Calculated properties

With r2SCAN+rVV10, we obtain for C20H26N4 in P-1 a nearest neighbours (C–H) of 1.08 Å, a nearest neighbours (C–N) of 1.33 Å, a nearest neighbours (N–N) of 1.35 Å and a nearest neighbours (C–C) of 1.39 Å.